Simulation summary

| Compound | Space group | Case | Method | Result |
|---|---|---|---|---|
| SrGa2(P2O7)2 | P-1 | electrons | HSE06 + SOC | thermoelectric power (TEP) at 600 K with doping of 1e+18 per cubic centimetre -494 uV/K; thermoelectric power (TEP) at 600 K with doping of 1e+19 per cubic centimetre -299 uV/K; thermoelectric power (TEP) at 600 K with doping of 1e+20 per cubic centimetre -125 uV/K |
| half-Heusler HfPdSn | F-43m, No. 216 | - | SCAN | calculated E<sub>g</sub>^dir 1.60 eV |
| Tl2PaPu2S6 | C2/m | - | r2SCAN+rVV10 | formation energy relative to the convex hull 63 meV per atom; cohesive energy E<sub>c</sub> 4.99 eV per atom; mass per unit volume 6.85 g cm⁻³; DFT+SOC formation energy -1.549 eV per atom |
| BaLaMnSe<sub>3</sub> | Cmcm, No. 63 | - | r2SCAN+rVV10 | ħω_p 1.86 eV; rms electron group velocity at E<sub>F</sub> 3.06 ×10⁵ m/s; product of resistivity and mean free path 46.7 ×10⁻¹⁶ Ω m²; minimum plasma frequency 1.45 eV; maximum plasma energy ħω_p 2.24 eV; figure of merit ρλ along the optimal transport axis 31.7 ×10⁻¹⁶ Ω m² |
| Cu<sub>3</sub>Mn<sub>3</sub>Te<sub>8</sub> | R-3m, No. 166 | - | r2SCAN | calculated bandgap energy 0.0 eV |
| KPr(SeO4)2 | P21/c | at 300 K | r2SCAN | median phonon mean free path for heat conduction 13 nm; median v<sub>g</sub> (heat carriers) 2.1 km s⁻¹; median heat-carrier lifetime 5.1 ps |
| V<sub>2</sub>Pd<sub>3</sub>Au<sub>2</sub> | P-1, No. 2 | - | r2SCAN | 3d orbital population per V atom (occupied states) 3.8; centre of gravity of the occupied V 3d states with respect to the Fermi energy -1.70 eV; 4d orbital population per Pd atom (occupied states) 9.3; centre of gravity of the occupied Pd 4d states with respect to the Fermi energy -3.08 eV; 5d orbital population per Au atom (occupied states) 9.7; centre of gravity of the occupied Au 5d states with respect to the Fermi energy -4.63 eV |
| SiH<sub>2</sub>Br<sub>6</sub> | C2/c, No. 15 | - | r2SCAN+rVV10 | electron effective mass m* 0.99 m0 |
| YMg<sub>14</sub>Ni | Amm2, No. 38 | - | r2SCAN | volume-specific absorption cross-section σ<sub>abs</sub>/V of a small sphere in H₂O (400–700 nm) 9.8 μm²/μm³; volume-specific absorption cross-section σ<sub>abs</sub>/V of a small sphere in H₂O (700–1350 nm) 2.0 μm²/μm³ |
| OsPS | P2<sub>1</sub>/c, No. 14 | - | r2SCAN | K/G 1.42; v<sub>l</sub> 6.58 km s⁻¹; transverse acoustic velocity 3.97 km s⁻¹; v<sub>m</sub> 4.39 km s⁻¹; characteristic Debye temperature Θ 528 K; minimum phonon thermal conductivity 1.3 W m-1 K-1 |
| V<sub>3</sub>B<sub>2</sub>(100)/cubic GeTe(100) | - | - | r2SCAN+rVV10 | minimum distance across the interface d<sub>min</sub> 2.12 Å; interface dipole Δ -0.59 eV |
| BeCdSSe | Pmm2, No. 25 | - | TASK | m<sub>h</sub>* (harmonic average over directions) 0.469 m0 |
| TiZnSb | P4/nmm, No. 129 | - | r2SCAN | 3d orbital population per Ti atom (occupied states) 3.1; centre of gravity of the occupied Ti 3d states with respect to the Fermi energy -1.49 eV; 3d orbital population per Zn atom (occupied states) 10; centre of gravity of the occupied Zn 3d states with respect to the Fermi energy -7.52 eV; 5s orbital population per Sb atom (occupied states) 1.7; centre of gravity of the occupied Sb 5s states with respect to the Fermi energy -9.71 eV |
| wurtzite GaN | P63mc | Mn on Ga's site next to P on N's site | r2SCAN | complex binding energy (Mn<sub>Ga</sub><sup>••</sup> + P<sub>N</sub><sup>×</sup> ⇌ (Mn<sub>Ga</sub>-P<sub>N</sub>)<sup>••</sup>, energy cost of separating the pair) 0.85 eV; complex binding energy (Mn<sub>Ga</sub><sup>•</sup> + P<sub>N</sub><sup>×</sup> ⇌ (Mn<sub>Ga</sub>-P<sub>N</sub>)<sup>•</sup>, energy cost of separating the pair) 0.86 eV; complex binding energy (Mn<sub>Ga</sub><sup>×</sup> + P<sub>N</sub><sup>×</sup> ⇌ (Mn<sub>Ga</sub>-P<sub>N</sub>)<sup>×</sup>, energy cost of separating the pair) 0.68 eV; complex binding energy (Mn<sub>Ga</sub>′ + P<sub>N</sub><sup>×</sup> ⇌ (Mn<sub>Ga</sub>-P<sub>N</sub>)′, energy cost of separating the pair) 0.03 eV |
| Hg<sub>2</sub>ZnTe<sub>3</sub> | I-4m2, No. 119 | substitutional P on the Te site (P<sub>Te</sub>) (next to 4 Hg), 1-in-15 replacement | PBEsol | substitution energy E<sub>sub</sub> 0.9 eV |
| LaZnSnO | P4/nmm, No. 129 | - | PBEsol | cell volume per atom 21 Å³ per atom |
| AgCu<sub>3</sub>Cr<sub>4</sub>O<sub>12</sub> | Im-3, No. 204 | - | r2SCAN+U | cell volume per atom 9 Å³ per atom |
| Sr3Ga4O9 | P-1 | - | r2SCAN | Frohlich constant for electrons 2.29; electron polaron binding energy 117 meV; effective mass of the electron polaron 0.60 m0; average longitudinal optical (LO) phonon energy 50 meV |
| KMoP<sub>2</sub>O<sub>7</sub> | P2<sub>1</sub>/c, No. 14 | - | r2SCAN+U | bulk modulus 52 GPa |
| RbLiMnSe<sub>2</sub> | I-4m2, No. 119 | - | r2SCAN+rVV10 | largest on-site spin moment (sphere-integrated) 4.18 μB |
| orthorhombic ZnGeN<sub>2</sub> | Pna2<sub>1</sub>, No. 33 | - | PBE | ΔE<sub>f</sub> -0.2 eV per atom |
| Dy<sub>2</sub>Co(SO<sub>4</sub>)<sub>2</sub>(TeO<sub>3</sub>)<sub>2</sub> | P-1, No. 2 | - | r2SCAN+U | constant-volume specific heat capacity at 298 K 0.399 J g⁻¹ K⁻¹ |
| La<sub>2</sub>Mn<sub>2</sub>C<sub>2</sub>N | C2/m, No. 12 | - | r2SCAN | ρλ product along the least favorable axis 55.5 ×10⁻¹⁶ Ω m² |
| Zr2Pt2GaP | I-42d | - | HSE06 | calculated bandgap energy 1.5 eV |